Calculated properties

Crystal & Symmetry & Case & Theory & Remark & Result \\
\hline
BaZn2(PO4)2 & P21/c & Al on Zn's site, site 4e at 0.09 0.68 0.06 & r2SCAN with HSE06 band edges & - & no. of unpaired electrons for defect charge +1 0.00; no. of unpaired electrons for defect charge 0 1; no. of unpaired electrons for defect charge -1 0.00 \\
monoclinic ZnCd$_{2}$MgSO$_{3}$ & Pm & +1.6% uniaxial deformation along [010], cell otherwise fixed & HSE06 & - & minimum optical phonon frequency ω$_{min}$ at the Γ point (imaginary modes negative) 68.21 cm⁻¹ \\
hexagonal InSc$_{4}$GeC$_{2}$ & P$\bar{6}$m2 & - & r2SCAN & - & density of states at the Fermi level 0.26 per eV per atom \\
tetragonal AlPu$_{3}$ & P4mm & Ge$_{\mathrm{Al}}$, 1 out of 8 & PBEsol & - & mean density of states in a window of roughly ±0.4 eV centred on E$_{F}$ 2.465 states/eV per atom; spin polarization near the Fermi level 0.35 %; total spin magnetic moment of the cell 0.188 μB; largest on-site spin moment 3.653 μB \\
orthorhombic MnTaSi & Pnma & - & r2SCAN & - & log-log slope of magnetic moment versus volume 1.68; bulk modulus (K) 209 GPa \\
orthorhombic CuY$_{2}$N & Cmcm & - & r2SCAN & - & saturation magnetization 0.046 T; spin polarization at the Fermi level -47 % \\
monoclinic Ti$_{2}$HfO$_{6}$ & C2/m & - & SevenNet-l3i5 (machine-learned potential) & - & formation energy from the elements -3.16 eV/atom \\
CaGaAsO & P63mc & - & PBEsol & doubtful & CBM effective mass 0.13 m_0 \\